Simulation summary

ordered Hf₀.₅Zr₀.₅O₂ (I4₁md) was studied in r2SCAN + spin-orbit coupling, where its r²SCAN bandgap including SOC equals 4.35 eV.
Within r2SCAN + spin-orbit coupling, (NH₄)₂Zn₅(HPO₃)₆·4H₂O (P1̄) is found to have a r²SCAN bandgap including SOC of 5.91 eV.
Within r2SCAN + spin-orbit coupling, RbTlAl₂Br₈ (R3̄) is found to have a r²SCAN bandgap including SOC of 4.21 eV.
Cs₂CaIBr₃ (Immm) was studied in r2SCAN + spin-orbit coupling, where its r²SCAN bandgap including SOC equals 4.68 eV.